First-principles data

In on amorphous ZrO2 | r²SCAN (remark: a learned potential made the glass; this method failed a lab check: effective work function on HfO₂) | EWF: 4.005 eV
Bi/a-ZrO<sub>2</sub> gate stack | r²SCAN (remark: a learned potential made the glass; this method failed a lab check: effective work function on HfO₂) | EWF: 4.35 eV
crystalline AgHf/a-Al<sub>2</sub>O<sub>3</sub> gate stack, interfacial oxygen 2 nm⁻² | r²SCAN (remark: a learned potential made the glass; this method failed its lab check) | EWF: 3.638 eV
crystalline W<sub>3</sub>NbC<sub>4</sub>/a-HfO<sub>2</sub> gate stack, interfacial oxygen 2 nm⁻² | r²SCAN (remark: a learned potential made the glass; this method failed its lab check) | EWF: 4.821 eV
largely disordered PdY/a-HfSiO<sub>4</sub> gate stack, interfacial oxygen 7 nm⁻² | r²SCAN (remark: a learned potential made the glass; this method failed its lab check) | EWF: 3.818 eV
crystalline IrW/a-HfO<sub>2</sub> gate stack, interfacial oxygen 4.5 nm⁻² | r²SCAN (remark: a learned potential made the glass; this method failed its lab check) | EWF: 4.831 eV
crystalline Be/a-ZrO<sub>2</sub> gate stack, interfacial oxygen 7 nm⁻² | r²SCAN (remark: a learned potential made the glass; this method failed its lab check) | EWF: 3.432 eV
crystalline HfZrN2 on amorphous HfO2 with 7 O/nm² between them | r²SCAN (remark: a learned potential made the glass; this method failed its lab check) | EWF: 4.364 eV
Hf<sub>3</sub>Mg/a-ZrO<sub>2</sub> gate stack | r²SCAN (remark: a learned potential made the glass; this method failed a lab check: effective work function on HfO₂) | EWF: 3.63 eV
largely disordered AlZn/a-ZrO<sub>2</sub> gate stack, interfacial oxygen 7 nm⁻² | r²SCAN (remark: a learned potential made the glass; this method failed its lab check) | EWF: 3.642 eV
Ir3Mo on amorphous ZrO2 | r²SCAN (remark: a learned potential made the glass; this method failed a lab check: effective work function on HfO₂) | EWF: 4.65 eV
crystalline ZrC/a-Al<sub>2</sub>O<sub>3</sub> gate stack, interfacial oxygen 4.5 nm⁻² | r²SCAN (remark: a learned potential made the glass; this method failed its lab check) | EWF: 3.718 eV